Simulation summary

Y3Ni13B2 in P6/mmm / DFT (PBE) / unit cell volume: 229.9 Å³ / number of formula units Z: 1